crystal, space group, theory, result
GaIrS3, P21/m, r2SCAN+rVV10 shifted to the HSE06 gap, index of refraction at 589 nm for light polarized 30° from the c-axis 2.96; refractive index nb at 589 nm 3.20; refractive index n at 38° from [100] (λ = 589 nm) 3.42
KPbSbBr6, No. 163, r2SCAN shifted to the HSE06 gap + spin-orbit coupling, ordinary index no at 589 nm (E ⊥ c) 2.27; nc(589 nm) 2.22
Ba3SnTeS4, No. 63, r2SCAN+rVV10 shifted to the HSE06 gap, a-axis refractive index at 589 nm 2.43; refractive index nb at 589 nm 2.41; nc(589 nm) 2.44
NaMoF4, No. 14, r2SCAN+U shifted to the HSE06 gap, index of refraction at 589 nm for light polarized 7° from the c-axis 1.54; refractive index at 589 nm nearly parallel to a* 1.55; refractive index nb at 589 nm 1.56
BaYbSi4N7, P63mc, r2SCAN shifted to the HSE06 gap, ordinary index no at 589 nm (E ⊥ c) 2.06; nc(589 nm) 2.05
Cs3Cu2Cl5, Pnma, r2SCAN+rVV10 shifted to the HSE06 gap, a-axis refractive index at 589 nm 1.71; refractive index nb at 589 nm 1.73; nc(589 nm) 1.74
Tl3I2Cl, No. 15, r2SCAN+rVV10 shifted to the HSE06 gap, refractive index nb at 589 nm 2.48; nc(589 nm) 2.49; refractive index at 589 nm normal to the bc plane 2.50
Ca2AgBiSe4, No. 10, r2SCAN+rVV10 shifted to the HSE06 gap, refractive index n at 37° from [100] (λ = 589 nm) 3.13; refractive index nb at 589 nm 3.20; index of refraction at 589 nm for light polarized 17° from the c-axis 3.37
K2MgPu2Se6, C2/m, r2SCAN+rVV10 shifted to the HSE06 gap, index of refraction at 589 nm for light polarized 4° from the c-axis 2.31; refractive index nb at 589 nm 2.71; refractive index at 589 nm nearly parallel to a* 2.78